As2In3Te (P-3m1, no. 164) | r2SCAN+rVV10 | net spin moment 0.00 μ_B/atom
Sc4Mg3Zn (P4/mmm) | DFT-r2SCAN | net spin moment 0.00 μ_B/atom
Bi2Se3 (P63/m) | r2SCAN+rVV10 | net spin moment 0.00 μ_B/atom
HfNi8 (I4/mmm), (110) surface, 10.7 Å film | vdW-DF-C09 | net spin moment 0.25 μ_B/atom
Cd3MnTe4 (Pmm2) | DFT-r2SCAN | net spin moment 0.00 μ_B/atom
Be3Mn (I4/mmm, no. 139) | DFT-r2SCAN (remark: the magnetic order is undecided) | net spin moment 0.06 μ_B/atom
AlO3Ti (Pnma, no. 62), (001)-plane biaxial strain: +4.5%, cell clamped out of plane | WC | net spin moment 0.20 μ_B/atom
Ni2PdY8 (C2/m, no. 12) | DFT-r2SCAN | net spin moment 0.08 μ_B/atom